Calculated properties

isotropic Eliashberg theory in r²SCAN gives Tb5SbTe5 (No. 12) a superconducting critical temperature T_c (isotropic Migdal–Eliashberg, r2SCAN) of 0.0 K. isotropic Eliashberg theory in r²SCAN gives ScTi4ZnB4N (Pmmm) a superconducting critical temperature T_c (isotropic Migdal–Eliashberg, r2SCAN) of 0.0 K.